Calculated properties

According to DFT (r2SCAN), orthorhombic YPdAl has a mass per unit volume of 6.21 g/cm^3, a formation energy with respect to competing phases of -51 meV/atom, an atomisation energy per atom of 4.85 eV per atom and a density of states at the Fermi level of 0.44 per eV per atom.
According to DFT (r2SCAN), ordered ZnTe0.5S0.5 (I-42d, #122) has a mass per unit volume of 5.09 g/cm^3, a formation energy with respect to competing phases of 39 meV/atom and an atomisation energy per atom of 2.78 eV per atom.
According to DFT (r2SCAN), Na3Zn2SbO6 (C2/m, #12) has a mass per unit volume of 5.21 g/cm^3, a formation energy with respect to competing phases of -14 meV/atom and an atomisation energy per atom of 3.93 eV per atom.
According to DFT-PBE, CeScSi-type GdTiGe has a mass per unit volume of 7.12 g/cm^3, a formation energy with respect to competing phases of 8 meV/atom, an atomisation energy per atom of 4.92 eV per atom and a density of states at the Fermi level of 0.60 per eV per atom.
According to DFT-PBE, Y6NiTe2 (P-62m, #189) has a mass per unit volume of 5.84 g/cm^3, a formation energy with respect to competing phases of 7 meV/atom, an atomisation energy per atom of 4.58 eV per atom and a density of states at the Fermi level of 1.26 per eV per atom.
According to r2SCAN+rVV10, Cu2BrCl (P4/nmm) has a mass per unit volume of 5.07 g/cm^3 and an atomisation energy per atom of 3.18 eV per atom.
According to DFT (r2SCAN), SbO(AsO4) (C2/c, #15) has a mass per unit volume of 4.89 g/cm^3, a formation energy with respect to competing phases of 9 meV/atom and an atomisation energy per atom of 4.18 eV per atom.
At the DFT (r2SCAN) level, TlCo4S4 (Cmmm, #65) shows a mass per unit volume of 5.26 g/cm^3, an atomisation energy per atom of 4.01 eV per atom and a density of states at the Fermi level of 0.468 per eV per atom.